Simulation summary

At the HSE06 level, MgSb4O9 (space group P2/c) shows a lattice thermal conductivity along a at 300 K by the Boltzmann equation in HSE06 of 4.34 W/(m K), a lattice thermal conductivity along b at 300 K by the Boltzmann equation in HSE06 of 4.93 W/(m K), a lattice thermal conductivity along c at 300 K by the Boltzmann equation in HSE06 of 6.58 W/(m K), a free path beyond which half of the heat is carried at 300 K by the Boltzmann equation in HSE06 of 65.8 nm, a mean lattice thermal conductivity with one isotope of each element at 300 K by the Boltzmann equation in HSE06 of 5.13 W/(m K) and a share of the heat-carrying phonons' scattering that is by four-phonon collisions at 300 K by the Boltzmann equation in HSE06 of 6.0 %.
According to HSE06, Zr3Ho4O12 (space group P-1, no. 2) has a lattice thermal conductivity along a at 300 K by the Boltzmann equation in HSE06 of 5.60 W/(m K), a lattice thermal conductivity along b at 300 K by the Boltzmann equation in HSE06 of 6.47 W/(m K), a lattice thermal conductivity along c at 300 K by the Boltzmann equation in HSE06 of 4.98 W/(m K), a free path beyond which half of the heat is carried at 300 K by the Boltzmann equation in HSE06 of 63.0 nm, a mean lattice thermal conductivity with one isotope of each element at 300 K by the Boltzmann equation in HSE06 of 5.77 W/(m K) and a share of the heat-carrying phonons' scattering that is by four-phonon collisions at 300 K by the Boltzmann equation in HSE06 of 4.4 %.
According to HSE06, Ga4HgP4Se (space group R3m, no. 160) has a lattice thermal conductivity along a at 300 K by the Boltzmann equation in HSE06 of 7.93 W/(m K), a lattice thermal conductivity along b at 300 K by the Boltzmann equation in HSE06 of 7.93 W/(m K), a lattice thermal conductivity along c at 300 K by the Boltzmann equation in HSE06 of 1.67 W/(m K), a free path beyond which half of the heat is carried at 300 K by the Boltzmann equation in HSE06 of 31.1 nm, a mean lattice thermal conductivity with one isotope of each element at 300 K by the Boltzmann equation in HSE06 of 6.03 W/(m K) and a share of the heat-carrying phonons' scattering that is by four-phonon collisions at 300 K by the Boltzmann equation in HSE06 of 13.9 %.
According to HSE06, Ca2SnO4 (space group Pbam) has a lattice thermal conductivity along a at 300 K by the Boltzmann equation in HSE06 of 7.96 W/(m K), a lattice thermal conductivity along b at 300 K by the Boltzmann equation in HSE06 of 8.22 W/(m K), a lattice thermal conductivity along c at 300 K by the Boltzmann equation in HSE06 of 15.84 W/(m K), a free path beyond which half of the heat is carried at 300 K by the Boltzmann equation in HSE06 of 31.1 nm, a mean lattice thermal conductivity with one isotope of each element at 300 K by the Boltzmann equation in HSE06 of 10.83 W/(m K) and a share of the heat-carrying phonons' scattering that is by four-phonon collisions at 300 K by the Boltzmann equation in HSE06 of 6.1 %.
According to HSE06, CdLi2GeO4 (space group Pmn21, no. 31) has a lattice thermal conductivity along a at 300 K by the Boltzmann equation in HSE06 of 8.91 W/(m K), a lattice thermal conductivity along b at 300 K by the Boltzmann equation in HSE06 of 3.89 W/(m K), a lattice thermal conductivity along c at 300 K by the Boltzmann equation in HSE06 of 5.98 W/(m K), a free path beyond which half of the heat is carried at 300 K by the Boltzmann equation in HSE06 of 56.4 nm, a mean lattice thermal conductivity with one isotope of each element at 300 K by the Boltzmann equation in HSE06 of 6.41 W/(m K) and a share of the heat-carrying phonons' scattering that is by four-phonon collisions at 300 K by the Boltzmann equation in HSE06 of 5.8 %.